| Compound | Space group | Theory | Result |
|---|---|---|---|
| nickel manganite | #43 | r²SCAN+U | electrons per atom (filled shells, Ni 3d) 8.1; band centre from the valence band top (filled shells, Ni 3d) -3.76 eV; electrons per atom (filled shells, Mn 3d) 4.9; band centre from the valence band top (filled shells, Mn 3d) -3.73 eV; electrons per atom (filled shells, O 2p) 5.1; band centre from the valence band top (filled shells, O 2p) -3.80 eV |
| LuMn4Al8 | #139 | DFT (r2SCAN) | electrons per atom (filled shells, Lu 5d) 2.4; band centre from the Fermi level (filled shells, Lu 5d) -2.60 eV; electrons per atom (filled shells, Lu 4f) 14; band centre from the Fermi level (filled shells, Lu 4f) -4.86 eV; electrons per atom (filled shells, Mn 3d) 5.9; band centre from the Fermi level (filled shells, Mn 3d) -2.37 eV |
| LaMgIr2Ge2 | #164 | DFT (r2SCAN) | electrons per atom (filled shells, La 5d) 2.1; band centre from the Fermi level (filled shells, La 5d) -2.68 eV; electrons per atom (filled shells, La 4f) 0.2; band centre from the Fermi level (filled shells, La 4f) -1.76 eV; electrons per atom (filled shells, Ir 5d) 8.2; band centre from the Fermi level (filled shells, Ir 5d) -2.76 eV |
| LaOsGeSi | #11 | DFT (r2SCAN) | electrons per atom (filled shells, La 5d) 2.2; band centre from the Fermi level (filled shells, La 5d) -2.67 eV; electrons per atom (filled shells, La 4f) 0.2; band centre from the Fermi level (filled shells, La 4f) -1.86 eV; electrons per atom (filled shells, Os 5d) 7.2; band centre from the Fermi level (filled shells, Os 5d) -2.82 eV |
| Ba2Ir2InSn3 | Cm | DFT (r2SCAN) | electrons per atom (filled shells, Ba 5p) 6.0; band centre from the Fermi level (filled shells, Ba 5p) -13.75 eV; electrons per atom (filled shells, Ir 5d) 8.3; band centre from the Fermi level (filled shells, Ir 5d) -2.30 eV; electrons per atom (filled shells, In 5s) 1.3; band centre from the Fermi level (filled shells, In 5s) -5.46 eV |
| LaRh3GaB | #63 | DFT (r2SCAN) | electrons per atom (filled shells, La 5d) 1.9; band centre from the Fermi level (filled shells, La 5d) -2.41 eV; electrons per atom (filled shells, La 4f) 0.2; band centre from the Fermi level (filled shells, La 4f) -1.49 eV; electrons per atom (filled shells, Rh 4d) 8.3; band centre from the Fermi level (filled shells, Rh 4d) -2.52 eV |
| Mg30CdZnO32 | P4/mmm | DFT (r2SCAN) | electrons per atom (filled shells, Cd 4d) 9.9; band centre from the valence band top (filled shells, Cd 4d) -6.88 eV; electrons per atom (filled shells, Zn 3d) 9.9; band centre from the valence band top (filled shells, Zn 3d) -4.58 eV; electrons per atom (filled shells, O 2p) 5.5; band centre from the valence band top (filled shells, O 2p) -2.58 eV |
| LaSnOTe2 | P4/nmm | r²SCAN+rVV10 | electrons per atom (filled shells, Te 5p) 4.4; band centre from the Fermi level (filled shells, Te 5p) -2.11 eV |
| Sr2La4P3O2 | I4/mmm | r²SCAN+rVV10 | electrons per atom (filled shells, O 2p) 4.8; band centre from the Fermi level (filled shells, O 2p) -5.22 eV |
| BaPbSe2 | #25 | r²SCAN+rVV10 | electrons per atom (filled shells, Ba 5p) 6.0; band centre from the valence band top (filled shells, Ba 5p) -11.98 eV; electrons per atom (filled shells, Pb 6s) 1.9; band centre from the valence band top (filled shells, Pb 6s) -7.21 eV; electrons per atom (filled shells, Pb 6p) 1.7; electrons per atom (filled shells, Se 4p) 5.0 |
| SBr4 | Ama2 | r²SCAN+rVV10 | electrons per atom (filled shells, S 3p) 3.8; electrons per atom (filled shells, Br 4p) 5.1; band centre from the valence band top (filled shells, Br 4p) -1.97 eV |
| Ce2AlGe6 | C2/m | DFT (r2SCAN) | electrons per atom (filled shells, Ge 4s) 1.3; band centre from the Fermi level (filled shells, Ge 4s) -8.84 eV; electrons per atom (filled shells, Ge 4p) 2.7; band centre from the Fermi level (filled shells, Ge 4p) -3.39 eV |